DFT results

According to r2SCAN+U shifted to the HSE06 gap, Sr$_4$FeSbO$_8$ (space group Cmmm, #65) has an energy at which direct absorption first reaches 1 per micrometre of 3.70 eV, a calculated E$_{onset}$ − E$_g$ of 0.07 eV, an energy at which direct absorption first reaches 10 per micrometre of 4.59 eV, an absorption coefficient at 589 nm from direct transitions of 0.00 per μm and an ideal solar cell efficiency for a 0.5 μm thick absorber with direct absorption only of 0.4 %.
According to r2SCAN + spin-orbit coupling, electron transport in ZnTiF$_6$ (space group R$\bar{3}$, #148) (remark: The electrons are so heavy that they may hop rather than move in bands, which the calculation assumes) has a maximum PF/τ at room temperature of 7.2 ×10¹⁰ W/(m K² s), a maximum PF/τ at 600 K of 4.7 ×10¹⁰ W/(m K² s) and a maximum PF/τ at 900 K of 3.3 ×10¹⁰ W/(m K² s).
At the r²SCAN level, a neutral Ga-on-Ti antisite defect (Ga$_{Ti}$) in Ti$_3$Co$_2$Ga$_3$ (space group P31m, #157) (24-atom supercell, referenced to the pure elements) shows a ΔE$_f$ of 1.6 eV.
At the r2SCAN + spin-orbit coupling level, Li$_2$PbGeO$_4$ (space group Pmn2$_1$, #31) shows a VB spin splitting of 10 meV and a magnitude of the conduction-band spin splitting of 330 meV.
At the r2SCAN+rVV10 level, Ba3UVS6 (space group R-3c) (at 300 K) shows an a-axis κ$_{ph}$ within one 100 nm crystallite of 1.1 W/m·K, a lattice thermal conductivity along the b axis within a single 100 nm grain of 1.1 W/m·K and a κ$_L$ ∥ c (within one 100 nm grain) of 1.6 W/m·K.
According to r2SCAN+rVV10, Cu$_2$Zn$_3$Br$_8$ (space group P$\bar{4}$, #81) has a ρ$_{calc}$ of 4.57 g/cm³, an E$_{hull}$ (compound itself excluded from the hull) of 64 meV/atom and a cohesive energy per atom of 2.68 eV/atom.
At the r²SCAN level, ScRu$_4$Sn$_6$ (space group I$\bar{4}$2m, #121) shows a Sc 3d PDOS at E$_F$ (states/eV/Sc atom) of 0.81, a Ru 4d PDOS at E$_F$ (states/eV/Ru atom) of 0.92, a Sn 5s PDOS at E$_F$ (states/eV/Sn atom) of 0.032 and a Sn 5p PDOS at E$_F$ (states/eV/Sn atom) of 0.36.
At the r2SCAN+U level, Mn3ReO6 (space group P1) shows a Re-site μ$_{spin}$ magnitude (incl. SOC) of 0.38 μ_B and a total spin magnetic moment with spin-orbit coupling of 0.96 μB per formula unit.
At the r2SCAN with HSE06 band edges level, interstitial H (H$_{i}$) in BaPd(SO$_4$)$_2$ (space group C2/m, #12) (at the chemical potential limit most favorable to the defect) shows a formation energy (charge +1, Fermi level at VBM) of -0.56 eV, a formation energy (charge 0, Fermi level at VBM) of 1.46 eV and a formation energy (charge -1, Fermi level at VBM) of 4.63 eV.
According to r2SCAN+rVV10 with HSE06 band edges, Ibam Ba2ZnAs2(010) on P63mc CdS(11-20) has an E$_v$(film) - E$_v$(substrate) of 0.667 eV and an E$_c$(film) - E$_c$(substrate) of -0.408 eV.
At the r²SCAN level, the (1 0 3) facet of Re$_2$Al (space group I4/mmm, #139) shows a vacuum work function of 5.1 eV.
At the MS2 level, ordered Cu$_2$GeSe$_{0.5}$S$_{0.5}$Te$_2$ (space group Cm, #8) (remark: doubtful: it includes the strain energy of another functional's geometry) shows a heat of formation of -0.1 eV/atom.
According to r²SCAN, ordered Co$_3$Ge$_{0.5}$Si$_{0.5}$ (space group P4/mmm, #123) has a magnetization M of 1.1 Bohr magnetons per atom.
According to HISS, CuFe$_2$Se$_4$ (space group C2/m, #12) (remark: doubtful: it relaxed to a cell whose proportions differ from the given one's by over 8%) has a calculated electronic band gap of 0.0 eV.
According to PBEsol, TaRh (space group P4/mmm) (on the lattice of VRh) has a mean density of states in a window of roughly ±0.2 eV centred on E$_F$ of 0.607 states/eV per atom and a Fermi velocity averaged over the Fermi surface of 7.557 10⁵ m/s.
According to HSE06, B20 CrGe (space group P2$_1$3, #198) (remark: doubtful: the cells may be in different spin or electronic states, so their differences needn't come from the stated change) has a V/N of 16 Å3/atom.
According to r2SCAN+rVV10, GaSe$_2$ (space group P$\bar{1}$, #2) has a valence-band hole effective mass at an angle of 2° to a of 1.2 mₑ, a m$_h$* (32° from b*) of 2.7 mₑ and a hole eff. mass (32° from c) of 3.7 mₑ.
According to r2SCAN+rVV10, the 1L-WSe$_2$/zinc(0001) interface has a work per unit area to rigidly separate the interface of 0.417 J m-2, a vertical separation d$_z$ at the interface of 3.302 angstrom, a work function Φ of the contact of 4.293 eV and a vacuum level change (sheet-covered minus bare surface) of -0.030 eV.
According to r²SCAN, LaRhSn (space group C2/m, #12) has an optical absorption per unit volume of a small spherical particle in water between 400 and 700 nm of 15 μm²/μm³ and an optical absorption per unit volume of a small spherical particle in water between 700 and 1350 nm of 5.9 μm²/μm³.
At the r²SCAN level, MnCu$_6$Zn (space group C2/m, #12) shows a manganese 3d occupation number per atom of 5.6, an occupied Mn 3d band centre relative to E$_F$ of -3.25 eV, a copper 3d occupation number per atom of 9.8, an occupied Cu 3d band centre relative to E$_F$ of -3.24 eV, a zinc 3d occupation number per atom of 10 and an occupied Zn 3d band centre relative to E$_F$ of -7.70 eV.
At the HSE06 level, PtAsS (space group Pca21) shows a calculated band gap including spin-orbit coupling of 0.00 eV.
According to HSE06 + spin-orbit coupling, electrons in La2SnS5 (space group Pbam) has a thermoelectric power at 600 K and a carrier density of 1e+18 cm⁻³ of -398 μV/K, a thermoelectric power at 600 K and a carrier density of 1e+19 cm⁻³ of -216 μV/K and a thermoelectric power at 600 K and a carrier density of 1e+20 cm⁻³ of -83 μV/K.
At the r²SCAN level, Ga$_3$AlN$_3$P (space group P3m1, #156) (remark: without LO-TO splitting) shows a highest-frequency Γ mode without LO–TO splitting of 737 1/cm.
At the HSE06 level, Pb$_2$CdTeO$_6$ (space group C2/c, #15) shows a calculated minimum direct band gap of 3.75 eV, a calculated band gap including spin-orbit coupling of 3.18 eV and a calculated direct band gap with SOC of 3.73 eV.